According to r2SCAN, CsLiTiO3 (No. 63) has a me*[001] of 1.0 mₑ, an effective electron mass in the a direction of 2.1 mₑ and an electron effective mass along b of 45 mₑ.
According to r2SCAN+rVV10, ZnBeTe2 (No. 8) (temperature: 600 K) has a grain-interior phonon thermal conductivity parallel to a at 100 nm grain size of 3.1 W/(m K), a lattice contribution to the thermal conductivity along b within one grain of size 100 nm of 4.8 W/(m K) and a single-grain lattice thermal conductivity κl (c axis, 100 nm grain) of 3.7 W/(m K).
At the r2SCAN+rVV10 with HSE06 band edges level, trigonal selenium(10-10)/ferroelectric orthorhombic hafnium oxide (110) shows a valence band lineup (Se measured from HfO2) of 2.09 eV and a conduction band lineup (Se measured from HfO2) of -2.38 eV.
According to PBEsol, lithium peroxide (No. 136) (+1.6% uniaxial deformation along [100], cell otherwise fixed) has an elastic strain energy of 0.387 meV per atom and a σ (uniaxial, tension positive) of 0.813 GPa.
According to r2SCAN, Y2Pt2NiPdIn2 (P3m1) (2 + 2 superlattice) has a density of states within about 0.4 eV of the Fermi energy of 0.547 states/eV per atom.
According to r2SCAN, HfTiN2 (No. 194) has a computed band gap in the presence of spin-orbit coupling of 0.00 eV.
At the r2SCAN level, Sr2Pt2Cu (Immm) shows an elastic stiffness constant C11 of 133 GPa, an elastic stiffness constant C12 of 70.1 GPa, an elastic stiffness constant C13 of 40.9 GPa, an elastic stiffness constant C22 of 143 GPa, an elastic stiffness constant C23 of 44.3 GPa and an elastic stiffness constant C33 of 118 GPa.
At the r2SCAN+SOC level, Ti2Pt (No. 12) shows a cell volume per atom of 15.8 Å^3/atom.
At the BEEF-vdW level, RhAs3 (Im-3) shows an isotropic shear modulus of 68.8 GPa, a polycrystalline Young's modulus E of 169 GPa, an orientation-averaged Poisson's ratio of 0.231, a stiffness matrix element C11 of 202 GPa, a stiffness matrix element C12 of 56.4 GPa and a stiffness matrix element C13 of 56.4 GPa.
According to revTPSS, alpha-bismuth(III) selenide has a stiffness matrix element C33 of 14.6 GPa, a stiffness matrix element C44 of 10.7 GPa and a stiffness matrix element C66 of 25.2 GPa.
According to PBEsol, kesterite Cu2ZnGeTe4 (-2% axial strain in the [100] direction) has a lowest optical phonon frequency at Γ (imaginary shown as negative) of 52.70 cm^-1.
According to HSE06+D3, hexabromodisilane (No. 148) has a stiffness matrix element C33 of 11.31 GPa, a stiffness matrix element C44 of 1.36 GPa and a polycrystalline Poisson's ratio ν (Hill average) of 0.264.
According to r2SCAN, Tb3ReO7 (No. 38) (temperature: 300 K) has a grain-interior phonon thermal conductivity parallel to a at 100 nm grain size of 2.6 W/(m K), a lattice contribution to the thermal conductivity along b within one grain of size 100 nm of 2.1 W/(m K) and a single-grain lattice thermal conductivity κl (c axis, 100 nm grain) of 2.2 W/(m K).
According to r2SCAN, Sr3CuIn3 (No. 12) has a plasma frequency of 2.83 eV, a Fermi velocity vF (rms) of 3.81 ×10⁵ m/s, a resistivity–mean free path product (ρλ) of 27.8 ×10⁻¹⁶ Ω m², a smallest principal plasma frequency of 1.58 eV, a maximum plasma frequency of 4.28 eV and a figure of merit ρλ along the optimal transport axis of 13.3 ×10⁻¹⁶ Ω m².
According to r2SCAN, MgGa5 (No. 189) has an imaginary part of the interband dielectric function at 3 eV of 3.9 and an imaginary part of the interband dielectric function at 5 eV of 0.94.
According to r2SCAN+rVV10, amorphous hafnium lanthanum oxide (Hf0.51La0.49O1.755) (remark: a learned potential made the glass) has a harmonic heat capacity at 500 K of 0.336 kJ/(kg K) and a harmonic heat capacity at 600 K of 0.345 kJ/(kg K).